Calculated properties

- CoAg (P-6m2): WC (remark: another spin order may be lower) total magnetic moment 1.68 μB per formula unit
- monoclinic vanadium phosphorus trisulfide (C2/m, #12): r²SCAN+rVV10 total magnetic moment 0.00 μB per formula unit
- tetragonal Fe₃CoNi₁₂ (P4/mmm, #123): r²SCAN (remark: another spin order may be lower) total magnetic moment 20.29 μB per formula unit
- orthorhombic Cu₂ZnSnSe₂S₂ (Fmm2, #42): HSE06 total magnetic moment 0.00 μB per formula unit
- orthorhombic LiNi₂ (Imma, #74): AM05 (remark: another spin order may be lower) total magnetic moment 0.78 μB per formula unit
- Fe3Si (P63/mmc): r²SCAN+SOC total magnetic moment 6.63 μB per formula unit
- orthorhombic Zr₃CoC (Cmcm, #63): r²SCAN total magnetic moment 0.00 μB per formula unit
- CoRh2Ni3Al6 (Pmm2): AM05 total magnetic moment 0.31 μB per formula unit
- hexagonal V₂SeS (P6̄m2, #187): SCAN (remark: not the ground state) total magnetic moment 5.11 μB per formula unit
- tetragonal Cu₂MnZrS₄ (I4̄2m, #121): r²SCAN total magnetic moment 0.00 μB per formula unit
- HfMn5O6 (P-6): r²SCAN+rVV10 (remark: not the ground state) total magnetic moment 23.06 μB per formula unit
- triclinic EuWO₄Cl (P1̄, #2): r²SCAN (remark: the magnetic order is undecided) total magnetic moment 6.00 μB per formula unit
- triclinic Y₈Cu₇MgO₂₀ (P1, #1): r²SCAN+U total magnetic moment 1.00 μB per formula unit
- AgGe4Te5 (I4/mmm): r²SCAN total magnetic moment 0.00 μB per formula unit
- monoclinic NaSiSe₂ (P2/c, #13): r²SCAN total magnetic moment 0.00 μB per formula unit
- rhombohedral BaRu(BO₃)₂ (R3̄, #148): r²SCAN total magnetic moment 0.00 μB per formula unit
- rhombohedral SrCaAlNbO₆ (R3, #146): r²SCAN total magnetic moment 0.00 μB per formula unit
- orthorhombic NaBi₃O₄Br₂ (Cmcm, #63): r²SCAN total magnetic moment 0.00 μB per formula unit
- tetragonal TaWCo₄Al₂ (P4/mmm, #123): HSE06 (remark: another spin order may be lower) total magnetic moment 4.99 μB per formula unit
- orthorhombic Cs₂AuOBr (C222₁, #20): r²SCAN+rVV10 total magnetic moment 0.00 μB per formula unit
- tetragonal LiAlSiS₄ (I4̄, #82): r²SCAN total magnetic moment 0.00 μB per formula unit
- orthorhombic KCo₄BiO₇ (Cmc2₁, #36): r²SCAN total magnetic moment 0.04 μB per formula unit
- Bi3TeI (R3m): r²SCAN+rVV10 total magnetic moment 0.00 μB per formula unit
- orthorhombic FeGaIn (Pmmm, #47): r²SCAN (remark: another spin order may be lower) total magnetic moment 1.92 μB per formula unit